FeHg2SeTe2 (C2/m, monoclinic) by PBEsol => total magnetic moment per formula unit 0.18 μB
SrHgSb (C2/m) by r2SCAN+rVV10 => total magnetic moment per formula unit 0.00 μB
MoNiZn (F-43m) by r2SCAN => total magnetic moment per formula unit 0.00 μB
Ni3In (P6_3/mmc, hexagonal) by PBE => total magnetic moment per formula unit 0.6 μB
MnFe7 (I4/mmm, tetragonal) by HISS => total magnetic moment per formula unit 23.28 μB
BiAl2Se4 (P4/nnc, tetragonal) by r2SCAN+rVV10 => total magnetic moment per formula unit 0.00 μB
zirconium nitride fluoride (P2_1/c, monoclinic) by r2SCAN => total magnetic moment per formula unit 0.00 μB
SrZrGe2O7 (C2, monoclinic) by HSE06 => total magnetic moment per formula unit 0.00 μB